First-principles data

Calculations on trigonal Al3PAsSb [P3m1] with GGA-PBEsol yield a lowest optical phonon at the zone centre (negative if imaginary) of 51.61 cm⁻¹, a mean linear thermal expansion coefficient at 300 K of 3.417 10⁻⁶/K, a thermal expansion coefficient across the c axis at 300 K of 3.633 10⁻⁶/K, a thermal expansion coefficient along the c axis at 300 K of 2.984 10⁻⁶/K, a mean Grüneisen parameter at 300 K of 0.457 and a heat capacity at constant pressure at 300 K of 132.00 J/(mol K). Calculations on AgAl3As2Te2 [P-4m2] with PET-OMAD-S (machine-learned potential) yield a lowest optical phonon at the zone centre (negative if imaginary) of 36.05 cm⁻¹, a mean linear thermal expansion coefficient at 300 K of 5.621 10⁻⁶/K, a mean Grüneisen parameter at 300 K of 0.659, a heat capacity at constant pressure at 300 K of 184.16 J/(mol K) and an entropy at 298.15 K of 280.08 J/(mol K). Calculations on cubic GaCuY2 [Fm-3m] with PET-OMAD-S (machine-learned potential) yield a lowest optical phonon at the zone centre (negative if imaginary) of 72.85 cm⁻¹, a mean linear thermal expansion coefficient at 300 K of 14.86 10⁻⁶/K, a mean Grüneisen parameter at 300 K of 1.560, a heat capacity at constant pressure at 300 K of 99.16 J/(mol K) and an entropy at 298.15 K of 172.84 J/(mol K). Calculations on orthorhombic CaGe [Cmcm] with GGA-PBEsol yield a lowest optical phonon at the zone centre (negative if imaginary) of 93.47 cm⁻¹, a mean linear thermal expansion coefficient at 300 K of 15.20 10⁻⁶/K, a mean Grüneisen parameter at 300 K of 1.392, a heat capacity at constant pressure at 300 K of 49.08 J/(mol K) and an entropy at 298.15 K of 70.24 J/(mol K).